First-principles data

Q: What does AM05 give for Ta2HfC3 in P-3m1, #164?
A: The calculated band gap is 0.00 eV.

Task: estimate the HSE06 result for AuKBr3 in C2/m, #12.
Answer: calculated band gap 1.01 eV

Task: estimate the r2SCAN+rVV10 result for KMgHF2 in P4/mmm.
Answer: calculated band gap 6.40 eV

Task: estimate the r2SCAN+rVV10 result for Sr2CaCl6 in P-62m.
Answer: calculated band gap 5.05 eV

Task: estimate the r2SCAN+U result for Pd3MnO4 in Pm-3n, #223.
Answer: calculated band gap 0.00 eV

Experiment gives unstrained C (diamond, Fd-3m) a band gap of 5.5 eV (300 K).
Task: estimate the GW (G₀W₀@PBE) result for diamond (carbon) (uniaxial [001] strain of +0.8%).
Answer: calculated band gap 5.37 eV

Measurements on PbI2 (P-3m1) find a band gap of 2.3 eV.
Task: estimate the DD-r2SCANH with spin-orbit coupling result for 2H-lead(II) iodide.
Answer: calculated band gap 2.49 eV

Task: estimate the HSE06 result for LiPO3 (lithium metaphosphate) in Ibam, #72.
Answer: calculated band gap 7.42 eV